Simulation summary

We ran r2SCAN+rVV10 on La5KC2Cl10 (P2_1/c, monoclinic) and found that its Vzz(K) is 0.95 ×10²¹ V/m², its (Vxx − Vyy)/Vzz at the K site is 0.58, its absolute value of the nuclear quadrupole coupling constant of potassium is 1.38 MHz and its position of the highest-frequency peak in the potassium NQR spectrum is 0.729 MHz. We ran DFT (r2SCAN) on SnNi2Y2 (Immm, orthorhombic) and found that its wavenumber of the lowest-lying optical phonon at the Brillouin zone centre (negative if imaginary) is 106.8 cm⁻¹, its λe-ph is 0.431 and its electron mean free path λ (300 K) is 4.465 nm.